{"formula": "La3Mn2C6", "sg": "P6_3/m", "xc": "r²SCAN", "mass density [g/cm^3]": 5.99}
{"formula": "Sc4FeTe", "sg": "C2/c", "xc": "r²SCAN", "electron occupation of the 5p subshell per tellurium atom": 4.6, "Te 5p-band center vs. E_F (occupied states) [eV]": -4.63}
{"formula": "Mg3Nb4O12F2", "sg": "C2/c", "xc": "DD-r²SCANH with spin-orbit coupling", "theoretical E_gap [eV]": 6.24}
{"formula": "IrPd", "sg": "Pmmn", "xc": "r²SCAN", "ρλ along the worst axis [×10⁻¹⁶ Ω m²]": 8.20}
{"formula": "3R-AgScO2", "xc": "r²SCAN", "Fröhlich coupling constant α for electrons": 1.24, "polaron binding energy E_pol (electron) [meV]": 88, "conduction-band polaron mass [m₀]": 0.80, "dimensionless Fröhlich hole–phonon coupling constant": 1.63, "stabilisation energy of the hole polaron [meV]": 117, "average energy of the polar longitudinal-optic modes [meV]": 70}
{"formula": "melilite-type Ba2ZnGe2OS6", "xc": "r²SCAN", "average QTAIM atomic volume of Ba [Å^3]": 26.4, "average QTAIM atomic volume of Zn [Å^3]": 13.1, "average QTAIM atomic volume of Ge [Å^3]": 12.3, "average QTAIM atomic volume of O [Å^3]": 16.2, "average QTAIM atomic volume of S [Å^3]": 32.1}
{"formula": "VMoMn4", "sg": "C2", "xc": "r²SCAN", "modulus of rigidity (G) [GPa]": 82.3, "Young's modulus [GPa]": 192, "Poisson ratio": 0.17, "mass density [g/cm^3]": 7.51, "modulus of hydrostatic compression [GPa]": 96.4, "universal anisotropic index": 0.06}
{"formula": "Na2ThSb2", "sg": "P-3m1", "case": "[1-100]–[11-20] shear strain: +0.75%", "xc": "r²SCAN", "remark": "doubtful", "hole effective mass (harmonic mean over directions) [m₀]": 0.414}